When rhombohedral Mg3Sn(CO3)4 (R32, no. 155) is calculated with GW (G0W0@r2SCAN), the calculated energy gap is 6.6 eV. When Zr4Cu (I4/m) is calculated with r2SCAN, the volume per atom is 21 Å³/atom. When CdGaSbS (R3m) is calculated with r2SCAN+rVV10, the vib. free energy (50 K) is 29 meV/atom, the vib. free energy (100 K) is 23 meV/atom, the vib. free energy (298 K) is -33 meV/atom, the vib. free energy (600 K) is -179 meV/atom and the vib. free energy (1000 K) is -432 meV/atom. We ran LDA on triclinic Sn2S3Se (P1, no. 1) (remark: doubtful: it includes the strain energy of another functional's geometry) and found that its configurational energy (P-1 ordering taken as zero) is 1.931 meV/atom. When orthorhombic Mn6SiB2 (Immm, no. 71) is calculated with r2SCAN, the ΔH_f is -0.2 eV atom⁻¹. We ran r2SCAN+rVV10 on monoclinic TlCuAsSe3 (P2_1/m, no. 11) and found that its D(E_F) with spin-orbit interaction is 0.40 per eV per atom. We ran PBEsol on monoclinic Ga2Al4N3As3 (Cm, no. 8) (+1.6% uniaxial strain along [100]) (remark: without LO-TO splitting) and found that its top zone-centre optical mode is 672 cm-1. When HfCo2Ni (P4/mmm) is calculated with r2SCAN, the absolute local spin moment on Hf including SOC is 0.22 μB, the absolute local spin moment on Co including SOC is 1.28 μB and the total spin magnetic moment with spin-orbit coupling is 1.83 μB per formula unit. When a N_P center in monoclinic BaP3 (C2/m, no. 12) (site 8j at 0.08 0.27 0.71) is calculated with HSE06, the ε(+1/0) − E_v is 0.11 eV and the E_c − ε(+1/0) is 1.05 eV. We ran r2SCAN+rVV10 on tetragonal Cu2GaAlTe4 (I-42m, no. 121) and found that its Cu phonon band center is 131 cm-1, its Ga phonon band center is 160 cm-1, its Al phonon band center is 277 cm-1 and its Te phonon band center is 119 cm-1. We ran PBEsol on L21 Ni2TiIn and found that its volume per atom is 14 Å³/atom. When rhombohedral thallium(I) hexafluoroarsenate (R-3, no. 148) (-1.5% biaxial strain in the (11-20) plane) is calculated with PBEsol, the lowest q = 0 optical phonon frequency ν_opt (minus sign if imaginary) is 32.30 cm-1, the average high-frequency dielectric constant is 2.456 and the static refractive index n(0) averaged over directions is 1.567. We ran r2SCAN+rVV10 on monoclinic Pb3Pa2Se8 (C2/m, no. 12) and found that its m* of holes at 5° from the normal to (100) is 0.42 m0, its hole effective mass along b is 1.7 m0 and its effective hole mass along a direction tilted 5° from the c axis is 3.6 m0. We ran r2SCAN on monoclinic LaMg3Co (P2_1/m, no. 11) and found that its absorption cross section per unit volume of a small sphere in water from 400 to 700 nm is 16 μm²/μm³ and its absorption cross section per unit volume of a small sphere in water from 700 to 1350 nm is 4.4 μm²/μm³. When corundum-type dititanium trioxide is calculated with vdW-DF2, the net magnetic moment μ is 0.0 Bohr magnetons per atom. We ran HSE06 on orthorhombic Ti4PtAg (Cmmm, no. 65) (remark: doubtful: it relaxed to a cell whose proportions differ from the given one's by over 8%) and found that its lowest q = 0 optical phonon frequency ν_opt (minus sign if imaginary) is 36.04 cm-1. When F on O's site in Bi2GeO5 (Cmc21) (site 8b at 0.1 0.17 0.41) is calculated with HSE06, the ε(+1/−1) − E_v is 2.96 eV and the E_c − ε(+1/−1) is 0.83 eV. We ran r2SCAN on Ti2O(PO4)2·2H2O (P-1) and found that its energy above hull (E_hull) is 0.0 meV/atom, its cohesive energy E_c is 5.28 eV atom⁻¹ and its ρ is 2.67 g/cc. When a Pb_Ge center (site 1 of 2) in tetragonal BeCdGe2P4 (I-4, no. 82) (1 in 10) is calculated with HSE06, the calculated width of the largest electronic gap close to E_F is 1.501 eV and the calculated energy gap between occupied and unoccupied states is 1.501 eV. When hexagonal ScZr5In3 (P6_3/mcm, no. 193) is calculated with r2SCAN, the μ_0M is 0.068 T and the P(E_F) is 13 %. We ran r2SCAN on rhombohedral KPuN2 (R-3m, no. 166) and found that its reflectance dip wavelength is 630 nm and its minimum reflectance of the dip is 15 %. We ran r2SCAN on triclinic Ra2GaHP4O14 (P-1, no. 2) and found that its EFG V_zz (Ra) is 11.2 ×10²¹ V/m², its (V_xx − V_yy)/V_zz at the Ra site is 0.50, its EFG V_zz (Ga) is 1.15 ×10²¹ V/m², its (V_xx − V_yy)/V_zz at the Ga site is 0.56, its modulus of the gallium nuclear quadrupole coupling e²Qq/h is 4.74 MHz and its highest-frequency Ga NQR line is 2.49 MHz. We ran r2SCAN+rVV10 on monoclinic Cu2CdSnSe2S2 (C2, no. 5) and found that its net magnetic moment μ is 0.0 Bohr magnetons per atom. We ran r2SCAN on trigonal K3Na2AlF9 (P-3m1, no. 164) and found that its K 3p PDOS per atom integrated over occupied states is 6.0, its occupied K 3p band center relative to the Fermi level is -9.75 eV, its Al 3p PDOS per atom integrated over occupied states is 0.5, its occupied Al 3p band center relative to the Fermi level is -2.84 eV, its F 2p PDOS per atom integrated over occupied states is 5.7 and its occupied F 2p band center relative to the Fermi level is -1.43 eV.